DFT results

With AM05, we obtain for BaPbTi2O6 (space group #25) (remark: doubtful: it relaxed to a cell whose proportions differ from the given one's by over 8%) a conventional cell volume of 128.5 Å³ and a number of atoms in the cell of 10.
Calculations on MoSb (space group #187) with LAK yield a conventional cell volume (Z = 1) of 40.89 Å³.
With DFT-r2SCAN, we obtain for Li3EuAg2 (space group #191) a conventional cell volume (Z = 1) of 125.8 Å³.
Calculations on WPt3Ag2 (space group #123) with PET-OMAD-S (machine-learned potential) yield a conventional cell volume of 93.19 Å³ and a number of atoms in the cell of 6.
Calculations on TiO2-II (space group #60) with CHGNet 0.3.0 (machine-learned potential) yield a conventional cell volume of 126.6 Å³, a number of formula units Z of 4 and a volume per atom of 10.55 Å³.
With DFT-r2SCAN, we obtain for CrNp2S6 (space group #14) a conventional cell volume of 364.3 Å³, a number of atoms in the cell of 18 and a volume per atom of 20.24 Å³.
Calculations on Ni5Te2O12 (space group #5) with r2SCAN+U yield a conventional cell volume of 428.6 Å³, a number of atoms in the cell of 38 and a volume per atom of 11.28 Å³.
With DFT-r2SCAN, we obtain for Ni2PdPt6 (space group #12) a conventional cell volume (Z = 2) of 261.0 Å³ and a volume per atom of 14.50 Å³.
Calculations on cubic BaTiO3 (space group #221) with SevenNet-l3i5 (machine-learned potential) yield a conventional cell volume (5 atoms) of 65.68 Å³.
With DFT-HSE06, we obtain for AgNi2Cu3 (space group #191) a conventional cell volume of 79.62 Å³, a number of formula units Z of 1 and a volume per atom of 13.27 Å³.
With HSE12, we obtain for ScCrW4 (space group #8) a conventional cell volume (Z = 2) of 189.0 Å³.
Calculations on wurtzite MgTe with DFT-PBEsol yield a conventional cell volume of 133.6 Å³ and a number of atoms in the cell of 4.
Calculations on AuIn5Te8 (space group #111) with r2SCAN+rVV10 yield a conventional cell volume of 484.8 Å³ and a number of atoms in the cell of 14.
With DFT-r2SCAN, we obtain for ScTi2Co9 (space group R-3m) a conventional cell volume (hexagonal axes) of 453.2 Å³ and a number of formula units Z of 3.
With PET-OMat-S (machine-learned potential), we obtain for TaSiC2 (space group #156) a conventional cell volume (16 atoms) of 198.3 Å³ and a volume per atom of 12.39 Å³.
With GFN1-xTB (tight binding), we obtain for InAl2P3 (space group #119) a conventional cell volume of 277.0 Å³ and a number of formula units Z of 2.